{"formula": "AuSiYb", "sg": "Imm2, orthorhombic", "xc": "r²SCAN", "avg. Bader charge (Yb) [e]": 1.44, "avg. Bader charge (Au) [e]": -1.26, "avg. Bader charge (Si) [e]": -0.18}